First-principles data

compound & space group & method & result \\
\hline
wurtzite ZnSe & - & r2SCAN meta-GGA & S11 + S12 at 0 K 7.51 1/TPa; 0 K compliance matrix element S13 -2.15 1/TPa; 0 K compliance matrix element S33 9.22 1/TPa \\
ordered PbZr₀.₅Ti₀.₅O₃ & P4mm, no. 99 & r2SCAN meta-GGA & S11 + S12 at 0 K 5.20 1/TPa; 0 K compliance matrix element S13 -4.23 1/TPa; 0 K compliance matrix element S33 17.0 1/TPa \\
BaRh₂P₂ & I4/mmm, no. 139 & r2SCAN meta-GGA & 0 K compliance matrix element S33 10.8 1/TPa \\
Ta₂N & P-31m, no. 162 & r2SCAN meta-GGA & S11 + S12 at 0 K 1.98 1/TPa; 0 K compliance matrix element S13 -0.82 1/TPa; 0 K compliance matrix element S33 2.70 1/TPa \\